{"compound": "1T-GeTe2", "space_group": "P-3m1", "method": "rVV10", "ρ [g cm⁻³]": 6.178, "mean distance to the closest neighbouring atom [Å]": 2.985, "lattice constant a [Å]": 4.315, "c [Å]": 5.464, "average Ge-site bond length (6 nearest neighbors) [Å]": 2.985}
{"compound": "orthorhombic BiCa2GaSb", "space_group": "Pmmn", "method": "r²SCAN+rVV10", "ρ [g cm⁻³]": 5.61}
{"compound": "triclinic Hf3Te5", "space_group": "P-1", "method": "r²SCAN+rVV10", "ρ [g cm⁻³]": 8.51, "decomposition energy (negative if stable) [meV/atom]": -3, "cohesive energy [eV/atom]": 5.02, "Fermi-level density of states [per eV per atom]": 0.37}
{"compound": "cubic OTc2Ti4", "space_group": "Fd-3m", "method": "DFT (r2SCAN)", "ρ [g cm⁻³]": 6.87, "decomposition energy (negative if stable) [meV/atom]": 107, "cohesive energy [eV/atom]": 5.92, "Fermi-level density of states [per eV per atom]": 0.52}
{"compound": "triclinic AlHg2Mg8MoTe12", "space_group": "P1", "method": "r²SCAN+rVV10", "ρ [g cm⁻³]": 4.68, "decomposition energy (negative if stable) [meV/atom]": 150, "cohesive energy [eV/atom]": 2.97}
{"compound": "triclinic Al7AsCu16In8S16Se16", "space_group": "P1", "method": "r²SCANh", "ρ [g cm⁻³]": 4.80, "decomposition energy (negative if stable) [meV/atom]": 54}
{"compound": "amorphous Sb10Se69Te21", "method": "r²SCAN+rVV10", "remark": "a learned potential made the glass", "mass density [g cm⁻³]": 4.89}
{"compound": "ScAgGa6", "space_group": "Cmmm", "method": "DFT (r2SCAN)", "ρ [g cm⁻³]": 6.66}